Calculated properties

Task: estimate the DFT-r2SCAN result for Al$_{2}$Ge$_{4}$La$_{3}$ (C2/m).
Answer: 5d-projected electron count per La site in the occupied bands 2.2, centre of gravity of the occupied La 5d states with respect to the Fermi energy -2.43 eV, 4f-projected electron count per La site in the occupied bands 0.2, centre of gravity of the occupied La 4f states with respect to the Fermi energy -1.82 eV, 3p-projected electron count per Al site in the occupied bands 1.9 and centre of gravity of the occupied Al 3p states with respect to the Fermi energy -4.20 eV

Q: What does DFT-r2SCAN give for HfMo$_{3}$Ta$_{2}$ (P4/mmm)?
A: The ε$_{2}$ at 3 eV excluding the intraband (Drude) term is 18 and the ε$_{2}$ at 5 eV excluding the intraband (Drude) term is 15.

Task: estimate the HSE06+SOC result for holes in Ag2ZnIn2S5 (Cm).
Answer: Seebeck coefficient α for a doping density of 1e+18/cm³ at 900 K 634 uV/K, Seebeck coefficient α for a doping density of 1e+19/cm³ at 900 K 438 uV/K, Seebeck coefficient α for a doping density of 1e+20/cm³ at 900 K 241 uV/K and Seebeck coefficient α for a doping density of 1e+21/cm³ at 900 K 74 uV/K

Task: estimate the DFT-r2SCAN result for IrLaSb (P$\bar{6}$2m).
Answer: heat of formation -0.92 eV per atom